r2SCAN predicts that RbBa3TaO6 in R-3c, No. 167 has a fully quasi-harmonic mean linear thermal expansivity at room temperature computed with r2SCAN of 15.9 ppm/°C and a proportion of the positive part of the thermal expansion coefficient α at room temperature cancelled by phonons with Grüneisen parameter γ < 0, from the r2SCAN functional of 0.00 %.